Calculated properties

Q: What does r2SCAN+rVV10 give for magnesium telluride (R3m)?
A: The electron density of states mass is 0.19 m_e, the effective density of conduction states at 300 K is 2.2e+18 per cm³, the distance to the next conduction band is 0.55 eV, the hole mass is 1.4 m_e, the hole density of states mass is 2.7 m_e and the effective density of valence states at 300 K is 1.1e+20 per cm³.

Q: What does r2SCAN+rVV10 give for GdNHBr (P6_3mc)?
A: The electron density of states mass is 23 m_e, the effective density of conduction states at 300 K is 2.7e+21 per cm³, the distance to the next conduction band of its spin is 0.00 eV, the hole mass is 2.0 m_e, the hole density of states mass is 2.1 m_e and the effective density of valence states at 300 K is 7.5e+19 per cm³.

Q: What does r2SCAN meta-GGA give for CsNaOsO4 (I-4)?
A: The electron density of states mass is 5.5 m_e, the effective density of conduction states at 300 K is 3.3e+20 per cm³, the distance to the next conduction band is 0.41 eV, the hole mass is 33 m_e, the hole density of states mass is 25 m_e and the effective density of valence states at 300 K is 3.2e+21 per cm³.

Task: estimate the r2SCAN+rVV10 result for Cs2CoTiS4 (Fddd).
Answer: electron density of states mass 14 m_e, effective density of conduction states at 300 K 1.3e+21 per cm³, distance to the next conduction band of its spin 0.00 eV, hole mass 40 m_e, hole density of states mass 15 m_e and effective density of valence states at 300 K 1.5e+21 per cm³

Q: What does r2SCAN+rVV10 give for C3H11N6O3PS2 (P-1)?
A: The electron density of states mass is 8.1 m_e, the effective density of conduction states at 300 K is 5.8e+20 per cm³, the distance to the next conduction band is 0.07 eV, the hole mass is 9.7 m_e, the hole density of states mass is 8.2 m_e and the effective density of valence states at 300 K is 5.9e+20 per cm³.

Q: What does r2SCAN+rVV10 give for Cs5IBr4 (Immm)?
A: The electron density of states mass is 0.38 m_e, the effective density of conduction states at 300 K is 5.8e+18 per cm³, the distance to the next conduction band is 0.55 eV, the hole mass is 1.6 m_e, the hole density of states mass is 5.5 m_e and the effective density of valence states at 300 K is 3.2e+20 per cm³.

Task: estimate the r2SCAN meta-GGA result for Na3Mn2CrS6 (C2/m).
Answer: electron density of states mass 1.6 m_e, effective density of conduction states at 300 K 5.3e+19 per cm³, distance to the next conduction band of its spin 0.39 eV, hole mass 1.8 m_e, hole density of states mass 3.6 m_e and effective density of valence states at 300 K 1.7e+20 per cm³

Q: What does r2SCAN meta-GGA give for aluminium vanadate (C2/m)?
A: The electron density of states mass is 15 m_e, the effective density of conduction states at 300 K is 1.4e+21 per cm³, the distance to the next conduction band is 0.09 eV, the hole mass is 3.8 m_e, the hole density of states mass is 8.8 m_e and the effective density of valence states at 300 K is 6.6e+20 per cm³.

Task: estimate the r2SCAN meta-GGA result for Li2TlSb (Fm-3m).
Answer: electron density of states mass 0.80 m_e, effective density of conduction states at 300 K 1.8e+19 per cm³, distance to the next conduction band 0.06 eV, hole mass 0.090 m_e, hole density of states mass 0.24 m_e and effective density of valence states at 300 K 2.9e+18 per cm³

Q: What does r2SCAN meta-GGA give for NaGeTaO5 (C2/c)?
A: The electron density of states mass is 0.77 m_e, the effective density of conduction states at 300 K is 1.7e+19 per cm³, the distance to the next conduction band is 0.53 eV, the hole mass is 5.3 m_e, the hole density of states mass is 9.3 m_e and the effective density of valence states at 300 K is 7.2e+20 per cm³.

Task: estimate the r2SCAN+U result for Ba3FeF9 (Pnma).
Answer: electron density of states mass 21 m_e, effective density of conduction states at 300 K 2.4e+21 per cm³, distance to the next conduction band of its spin 0.00 eV, distance to the conduction bottom of the other spin 3.39 eV, hole mass 35 m_e and hole density of states mass 20 m_e

Q: What does r2SCAN meta-GGA give for gadolinium titanate pyrochlore?
A: The electron density of states mass is 1.8 m_e, the effective density of conduction states at 300 K is 5.8e+19 per cm³, the distance to the next conduction band of its spin is 0.00 eV, the hole mass is 1.4 m_e, the hole density of states mass is 1.8 m_e and the effective density of valence states at 300 K is 6.2e+19 per cm³.

Task: estimate the r2SCAN meta-GGA result for Gd2Ag2SeS3 (Cm).
Answer: electron density of states mass 0.44 m_e, effective density of conduction states at 300 K 7.4e+18 per cm³, distance to the next conduction band of its spin 0.27 eV, hole mass 0.69 m_e, hole density of states mass 0.67 m_e and effective density of valence states at 300 K 1.4e+19 per cm³

Task: estimate the r2SCAN+rVV10 result for C8H21Cl2NOPdS2 (P-1).
Answer: electron density of states mass 15 m_e, effective density of conduction states at 300 K 1.4e+21 per cm³, distance to the next conduction band 0.00 eV, hole mass 8.1 m_e, hole density of states mass 7.3 m_e and effective density of valence states at 300 K 5e+20 per cm³

Q: What does r2SCAN+rVV10 give for K3Dy2BiTe6 (C2/m)?
A: The electron density of states mass is 1.7 m_e, the effective density of conduction states at 300 K is 5.4e+19 per cm³, the distance to the next conduction band is 0.10 eV, the hole mass is 1.8 m_e, the hole density of states mass is 3.6 m_e and the effective density of valence states at 300 K is 1.7e+20 per cm³.

Task: estimate the r2SCAN+rVV10 result for AcTeF (P6_3/mmc).
Answer: electron density of states mass 0.32 m_e, effective density of conduction states at 300 K 4.5e+18 per cm³, distance to the next conduction band 1.79 eV, hole mass 1.1 m_e, hole density of states mass 1.7 m_e and effective density of valence states at 300 K 5.4e+19 per cm³

Task: estimate the r2SCAN+rVV10 result for C4H6N2O3 (P212121).
Answer: electron density of states mass 12 m_e, effective density of conduction states at 300 K 9.8e+20 per cm³, distance to the next conduction band 0.00 eV, hole mass 8.3 m_e, hole density of states mass 9.1 m_e and effective density of valence states at 300 K 6.8e+20 per cm³

Q: What does r2SCAN+rVV10 give for C12H9Br2IN2Zn (P-1)?
A: The electron density of states mass is 4.6 m_e, the effective density of conduction states at 300 K is 2.5e+20 per cm³, the distance to the next conduction band is 0.05 eV, the hole mass is 7.8 m_e, the hole density of states mass is 7.2 m_e and the effective density of valence states at 300 K is 4.8e+20 per cm³.

Q: What does r2SCAN+rVV10 give for Cs4NiAs2 (R-3m)?
A: The electron density of states mass is 3.1 m_e, the effective density of conduction states at 300 K is 1.4e+20 per cm³, the distance to the next conduction band of its spin is 0.05 eV, the hole mass is 3.8 m_e, the hole density of states mass is 3.2 m_e and the effective density of valence states at 300 K is 1.5e+20 per cm³.

Task: estimate the r2SCAN meta-GGA result for Cs2Na12S7 (P-3).
Answer: electron density of states mass 0.30 m_e, effective density of conduction states at 300 K 4.1e+18 per cm³, distance to the next conduction band 1.33 eV, hole mass 1.8 m_e, hole density of states mass 5.4 m_e and effective density of valence states at 300 K 3.1e+20 per cm³

Task: estimate the r2SCAN meta-GGA result for Ag7S2BrCl2 (Imm2).
Answer: electron density of states mass 0.29 m_e, effective density of conduction states at 300 K 3.9e+18 per cm³, distance to the next conduction band 1.07 eV, hole mass 1.5 m_e, hole density of states mass 3.9 m_e and effective density of valence states at 300 K 1.9e+20 per cm³

Q: What does r2SCAN meta-GGA give for CaZrTeO6 (P312)?
A: The electron density of states mass is 0.59 m_e, the effective density of conduction states at 300 K is 1.1e+19 per cm³, the distance to the next conduction band is 2.44 eV, the hole mass is 7.6 m_e, the hole density of states mass is 21 m_e and the effective density of valence states at 300 K is 2.4e+21 per cm³.

Q: What does r2SCAN meta-GGA give for CuZnSnO4 (Imma)?
A: The electron density of states mass is 0.66 m_e, the effective density of conduction states at 300 K is 1.4e+19 per cm³, the distance to the next conduction band of its spin is 0.10 eV, the hole mass is 4.4 m_e, the hole density of states mass is 5.7 m_e and the effective density of valence states at 300 K is 3.4e+20 per cm³.

Q: What does r2SCAN+rVV10 give for BaGeAs2 (C2/c)?
A: The electron density of states mass is 0.79 m_e, the effective density of conduction states at 300 K is 1.8e+19 per cm³, the distance to the next conduction band is 0.00 eV, the hole mass is 0.87 m_e, the hole density of states mass is 2.6 m_e and the effective density of valence states at 300 K is 1.1e+20 per cm³.

Q: What does r2SCAN meta-GGA give for Na3CeSm2S6 (C2/m)?
A: The electron density of states mass is 1.1 m_e, the effective density of conduction states at 300 K is 2.7e+19 per cm³, the distance to the next conduction band of its spin is 0.17 eV, the distance to the conduction bottom of the other spin is 0.06 eV, the hole density of states mass is 21 m_e and the effective density of valence states at 300 K is 2.4e+21 per cm³.

Task: estimate the r2SCAN meta-GGA result for zinc orthotitanate (C2/m).
Answer: electron density of states mass 2.4 m_e, effective density of conduction states at 300 K 9.4e+19 per cm³, distance to the next conduction band 0.65 eV, hole mass 1.7 m_e, hole density of states mass 3.3 m_e and effective density of valence states at 300 K 1.5e+20 per cm³

Q: What does r2SCAN meta-GGA give for PZT 50/50 (R3m)?
A: The electron density of states mass is 3.8 m_e, the effective density of conduction states at 300 K is 1.9e+20 per cm³, the distance to the next conduction band is 0.00 eV, the hole mass is 0.71 m_e, the hole density of states mass is 1.8 m_e and the effective density of valence states at 300 K is 6.3e+19 per cm³.

Q: What does r2SCAN+U give for CaCoP2O7 (P-1)?
A: The electron density of states mass is 29 m_e, the effective density of conduction states at 300 K is 3.9e+21 per cm³, the distance to the next conduction band of its spin is 0.03 eV, the hole mass is 12 m_e, the hole density of states mass is 8.3 m_e and the effective density of valence states at 300 K is 6e+20 per cm³.

Task: estimate the r2SCAN+U result for NaMgMn2O4 (P-1).
Answer: electron density of states mass 5.7 m_e, effective density of conduction states at 300 K 3.4e+20 per cm³, distance to the next conduction band of its spin 1.48 eV, hole mass 2.1 m_e, hole density of states mass 6.1 m_e and effective density of valence states at 300 K 3.8e+20 per cm³

Task: estimate the r2SCAN meta-GGA result for CuPuF6 (P-1).
Answer: electron density of states mass 14 m_e, effective density of conduction states at 300 K 1.2e+21 per cm³, distance to the next conduction band of its spin 0.10 eV, distance to the conduction bottom of the other spin 1.05 eV, hole mass 3.7 m_e and hole density of states mass 2.9 m_e

Q: What does r2SCAN meta-GGA give for CuMg9O10 (C2/m)?
A: The electron density of states mass is 12 m_e, the effective density of conduction states at 300 K is 1.1e+21 per cm³, the distance to the next conduction band of its spin is 3.05 eV, the hole mass is 8.4 m_e, the hole density of states mass is 8.6 m_e and the effective density of valence states at 300 K is 6.3e+20 per cm³.

Task: estimate the r2SCAN+U result for Ba3Fe2TeO9 (P6_3mc).
Answer: electron density of states mass 4.9 m_e, effective density of conduction states at 300 K 2.7e+20 per cm³, distance to the next conduction band of its spin 0.12 eV, hole mass 6.4 m_e, hole density of states mass 8.9 m_e and effective density of valence states at 300 K 6.7e+20 per cm³